Simulation summary

1. Al2CS in P-3m1: r²SCAN+rVV10 net moment 0.00 μB/formula unit
2. CuSiO3 in Amm2: r²SCAN+U+rVV10 net moment m per formula unit 0.00 Bohr magnetons
3. CdAsP in I2_12_12_1: HSEsol total magnetic moment 0.00 μB/formula unit
4. AlEu2Li in P4/mmm: r²SCAN+rVV10 total spin moment 0.00 μB/formula unit